Simulation summary

Q: What does PET-OMAD-S (machine-learned potential) give for InGa5N6 (Cm)?
A: The conventional cell volume is 288.7 Å³, the number of formula units Z is 2 and the volume per atom is 12.03 Å³.

Q: What does HSEsol give for Ce2Ir3PdSi4 (P-4m2) (remark: doubtful)?
A: The conventional cell volume (10 atoms) is 170.0 Å³.

Q: What does r²SCAN give for PtCu3Zn6 (P21/m)?
A: The conventional cell volume (20 atoms) is 263.2 Å³.

Task: estimate the r²SCAN+rVV10 result for NaTiCl4 (P21/c).
Answer: conventional cell volume 276.7 Å³ and number of atoms in the cell 12

Q: What does r²SCAN give for Hf3Zr2Nb3N8 (Cmme)?
A: The conventional cell volume is 1463 Å³, the number of formula units Z is 8 and the volume per atom is 11.43 Å³.

Task: estimate the revPBE+D3 result for bixbyite-type thulium sesquisulfide.
Answer: conventional cell volume 1895 Å³, number of atoms in the cell 80 and volume per atom 23.69 Å³

Task: estimate the r²SCAN result for Hf2CuGe2 (C2/m).
Answer: conventional cell volume 333.0 Å³ and number of atoms in the cell 20

Task: estimate the PET-OMat-S (machine-learned potential) result for Sc5PdGa4 (P4/mmm).
Answer: conventional cell volume (10 atoms) 188.2 Å³

Task: estimate the r²SCAN+rVV10 result for PBr4Cl5 (P1).
Answer: conventional cell volume 612.8 Å³, number of formula units Z 2 and volume per atom 30.64 Å³

Task: estimate the PBEsol result for CoRuNi2 (Pm).
Answer: conventional cell volume 133.8 Å³ and number of formula units Z 3

Q: What does r²SCAN give for CsBaScGe2O7 (P-1)?
A: The conventional cell volume (Z = 2) is 370.3 Å³.

Task: estimate the EAM (force field) result for PtNi4 (C2/m).
Answer: conventional cell volume 116.3 Å³ and number of atoms in the cell 10

Task: estimate the r²SCAN result for Sr2Ti6O11N2 (Cm).
Answer: conventional cell volume (Z = 2) 523.3 Å³

Q: What does optB88-vdW give for GeSc2Te4 (R3m)?
A: The conventional cell volume (hexagonal axes, 21 atoms) is 630.6 Å³.

Q: What does PET-OMAD-S (machine-learned potential) give for In2Ga2As3Sb (Amm2)?
A: The conventional cell volume is 430.6 Å³ and the number of atoms in the cell is 16.

Q: What does HSE06 give for PmAg3Te3 (R-3)?
A: The conventional cell volume (hexagonal axes) is 1205 Å³ and the number of atoms in the cell is 42.

Q: What does r²SCAN give for ThSF2 (P21/m)?
A: The conventional cell volume (Z = 2) is 144.2 Å³.

Q: What does r²SCAN give for NaNb3O6 (P6322)?
A: The conventional cell volume (Z = 2) is 271.4 Å³ and the volume per atom is 13.57 Å³.

Q: What does MACE-MPA-0 (machine-learned potential) give for MnFe2Co (P3m1)?
A: The conventional cell volume is 42.69 Å³ and the number of atoms in the cell is 4.

Q: What does HSE06 give for Sn3NO4F3 (R3)?
A: The conventional cell volume (hexagonal axes, Z = 3) is 611.3 Å³ and the volume per atom is 18.52 Å³.

Task: estimate the r²SCAN result for MoBe4Cd3Sn8P16 (I-4).
Answer: conventional cell volume 1435 Å³, number of atoms in the cell 64 and volume per atom 22.42 Å³

Q: What does LC-ωPBE give for Pb6CdS7 (I4/mmm)?
A: The conventional cell volume is 729.9 Å³, the number of formula units Z is 2 and the volume per atom is 26.07 Å³.

Task: estimate the LDA result for AlB4N5 (Cm).
Answer: conventional cell volume 180.1 Å³, number of atoms in the cell 20 and volume per atom 9.005 Å³

Q: What does r²SCAN give for PaON (P4/nmm)?
A: The conventional cell volume (Z = 2) is 78.72 Å³ and the volume per atom is 13.12 Å³.

Q: What does r²SCAN give for Ni3Pt2B2 (C2/m)?
A: The conventional cell volume is 146.4 Å³ and the number of atoms in the cell is 14.

Task: estimate the r²SCAN+rVV10 result for Tl2HgGaTe5 (Imm2).
Answer: conventional cell volume 595.8 Å³ and number of atoms in the cell 18

Task: estimate the r²SCAN+rVV10 result for Na2Li2MgB4 (P-3m1).
Answer: conventional cell volume (Z = 1) 131.2 Å³

Task: estimate the r²SCANh result for K2NiS2 (Immm).
Answer: conventional cell volume (Z = 2) 225.8 Å³

Q: What does r²SCAN give for HfTi2Fe (Immm)?
A: The conventional cell volume (Z = 2) is 129.0 Å³.

Q: What does r²SCAN give for ZnBe3O4 (I-42m)?
A: The conventional cell volume (Z = 2) is 126.7 Å³ and the volume per atom is 7.920 Å³.

Q: What does PBEsol give for SiC2N4 (Pn-3m)?
A: The conventional cell volume (14 atoms) is 296.8 Å³.

Task: estimate the PET-OMat-S+D3(BJ) (machine-learned potential) result for InGaSeTe (Pm).
Answer: conventional cell volume 236.4 Å³ and number of atoms in the cell 8